With HSE06, we obtain for Sc-for-Ni substitution at the NiGe/Ge interface, NiGe(101) ∥ Ge(111) (sheet concentration of 1.79×10¹⁴ atoms/cm²) (remark: another sort of site lies lower; a nearly equal site gives another shift; a coarse k-mesh; a lone dopant may differ; an idealized interface; the same calculation in r2SCAN failed its lab check) a ΔφBn, doped minus clean interface of 0.11 eV.